DFT results

trigonal Hg2Zn2S3Se in P3m1, No. 156 by mBJ => theoretical Eg^dir 0.943 eV
Cd2HfO4 in C2/m, +0.75% biaxial strain in the (001) plane by HSE06 => theoretical Eg^dir 3.213 eV, elastic strain energy 0.466 meV/atom, average in-plane normal stress (+ tensile, − compressive) 0.679 GPa
Mg2BeHg9S6Te6 in Cm by B3LYP => theoretical Eg^dir 0.618 eV
Cd3Be3Se2Te4 in Cm by PBEsol => theoretical Eg^dir 1.296 eV